Simulation summary

DFT (r2SCAN) predicts that Ti4Cu2O (space group Fd-3m) has a local magnetic moment on Cu of 0.07 μ_B.
DFT (r2SCAN) predicts that F₆PuRb₃ (space group P2₁/c, No. 14) has a local magnetic moment on Pu of 4.37 μ_B.
DFT (r2SCAN) predicts that K2NaIrO4 (space group I-4) has a local magnetic moment on Ir of 0.67 μ_B and a local magnetic moment on O of 0.21 μ_B.
r²SCAN+U gives CaCrNiO₉P₂ (space group Pnma, No. 62) a local magnetic moment on Ni of 1.72 μ_B and a local magnetic moment on Cr of -1.62 μ_B.
r²SCAN+U predicts that F₅K₂Ti (space group Pnma, No. 62) has a local magnetic moment on Ti of 0.70 μ_B.
r²SCAN+U predicts that CaCo₂Fe₆O₂₄Sr₇ (space group Amm2, No. 38) has a local magnetic moment on Co of 2.59 μ_B.
DFT (r2SCAN) gives IrNa₃O₈Sc₃ (space group R3̄m, No. 166) a local magnetic moment on Ir of 0.49 μ_B.
r²SCAN+rVV10 predicts that CePuRb₂Se₄ (space group P2/m, No. 10) has a local magnetic moment on Ce of 1.02 μ_B and a local magnetic moment on Pu of 4.84 μ_B.
r²SCAN+U+rVV10 gives AgCl₆MnTl₂ (space group I4/m, No. 87) a local magnetic moment on Ag of -0.22 μ_B and a local magnetic moment on Mn of 4.14 μ_B.
DFT (r2SCAN) predicts that AsGdO₃ (space group P2₁/c, No. 14) has a local magnetic moment on Gd of 6.90 μ_B.
DFT (r2SCAN) gives Cu₂EuF₈Li (space group I422, No. 97) a local magnetic moment on Eu of 5.94 μ_B, a local magnetic moment on Cu of 0.76 μ_B and a local magnetic moment on F of 0.05 μ_B.
DFT (r2SCAN) predicts that Co3NiAs12 (space group R-3) has a local magnetic moment on Co of 0.13 μ_B and a local magnetic moment on Ni of 0.20 μ_B.
r²SCAN+rVV10 gives EuI₃SbYb₂ (space group P4/mmm, No. 123) a local magnetic moment on Eu of 6.88 μ_B and a local magnetic moment on Sb of -0.03 μ_B.
DFT (r2SCAN) gives Cu₂ZnZr₃ (space group P4/mmm, No. 123) a local magnetic moment on Cu of 0.08 μ_B.
DFT (r2SCAN) gives O₈PuRb₄Y₃ (space group R3̄m, No. 166) a local magnetic moment on Pu of 4.36 μ_B.
DFT (r2SCAN) gives bonattite (CuSO₄·3H₂O) a local magnetic moment on Cu of 0.74 μ_B.